Calculated properties

crystal & symmetry & method & result \\
\hline
V2CP MAX phase & - & r2SCAN-L & unit cell volume 89.02 Å³; number of atoms in the cell 8 \\
pyrite-type copper diselenide & - & r²SCAN & unit cell volume 230.6 Å³; number of atoms in the cell 12 \\
MgZn2S2Te & No. 44 & HSE & unit cell volume (12 atoms) 285.9 Å³ \\
Ru-Cu-Al compound Ru2CuAl & No. 225 & HSE & unit cell volume (Z = 4) 206.2 Å³ \\
SnCdSe2 & P63mc & rVV10 & unit cell volume 245.2 Å³; number of atoms in the cell 8; volume per atom 30.65 Å³ \\
gamma′-V2O5 & Pnma & r2SCAN+rVV10 & unit cell volume 366.8 Å³; number of formula units Z 4 \\
lanthanum tin phosphide (LaSn3P4) & No. 221 & r²SCAN & unit cell volume 188.6 Å³; number of formula units Z 1 \\
VHSeS & No. 160 & r2SCAN+rVV10 & unit cell volume (hexagonal axes, 12 atoms) 169.9 Å³ \\